{"formula": "caesium auride (CsAu)", "sg": "P6_3/mmc", "xc": "r²SCAN+rVV10", "volume of the unit cell (Z = 2) [Å³]": 154.9}
{"formula": "BiVC2", "sg": "P6_3mc", "xc": "PET-OMAD-S+D3(BJ) (machine-learned potential)", "remark": "doubtful: it relaxed to a cell whose proportions differ from the given one's by over 8%", "volume of the unit cell (Z = 2) [Å³]": 124.1, "volume per atom [Å³]": 15.52}
{"formula": "KAuSe2", "sg": "P4/mbm", "xc": "DFT (r2SCAN)", "volume of the unit cell [Å³]": 223.4, "number of atoms in the cell": 8}
{"formula": "Mg2Rh2Zn", "sg": "P4/mbm", "xc": "r²SCAN+D3(BJ)-ATM", "volume of the unit cell (10 atoms) [Å³]": 158.6, "volume per atom [Å³]": 15.86}
{"formula": "scheelite-type strontium molybdate(VI)", "xc": "DFT (r2SCAN)", "volume of the unit cell [Å³]": 352.1, "number of atoms in the cell": 24}
{"formula": "NiRhRuO6", "sg": "P-31c", "xc": "r²SCAN+U", "volume of the unit cell [Å³]": 188.8, "number of atoms in the cell": 18}
{"formula": "Cu2CdGeTe4", "sg": "I-42m", "xc": "r²SCAN+rVV10", "volume of the unit cell (Z = 2) [Å³]": 450.7, "volume per atom [Å³]": 28.17}
{"formula": "Ba2CuAmO6", "sg": "I4/mmm", "xc": "DFT (r2SCAN)", "volume of the unit cell (Z = 2) [Å³]": 288.8}
{"formula": "Zn4SeS3", "sg": "P-43m", "xc": "DFT (LDA)", "volume of the unit cell [Å³]": 155.6, "number of formula units Z": 1}
{"formula": "MgCaZn2O4", "sg": "P-42m", "xc": "SevenNet-0 (machine-learned potential)", "volume of the unit cell [Å³]": 109.5, "number of atoms in the cell": 8}
{"formula": "Ca2Au", "sg": "I4/mmm", "xc": "DFT (PBEsol)", "volume of the unit cell [Å³]": 336.8, "number of atoms in the cell": 12, "volume per atom [Å³]": 28.07}
{"formula": "Rb3AlF6", "sg": "I4/m", "xc": "DFT (PBEsol)", "volume of the unit cell [Å³]": 344.7, "number of formula units Z": 2}
{"formula": "AlB2-type NbB2", "sg": "P6/mmm", "xc": "DFT (PBEsol)", "volume of the unit cell (3 atoms) [Å³]": 27.28, "volume per atom [Å³]": 9.095}
{"formula": "SrTi2SnO6", "sg": "Fm-3m", "xc": "SevenNet-l3i5 (machine-learned potential)", "volume of the unit cell (Z = 4) [Å³]": 491.3, "volume per atom [Å³]": 12.28}
{"formula": "Sc3Mn3Fe10As8", "sg": "P4mm", "xc": "DFT (r2SCAN)", "volume of the unit cell [Å³]": 361.2, "number of atoms in the cell": 24, "volume per atom [Å³]": 15.05}
{"formula": "GeSiO4", "sg": "P2_1/c", "xc": "rigid-ion Morse (force field)", "volume of the unit cell (12 atoms) [Å³]": 106.5}